DFT results

With r2SCAN, we obtain for K3NaCl4 [P4/mbm] a magnetic moment of 0.00 μB per formula unit.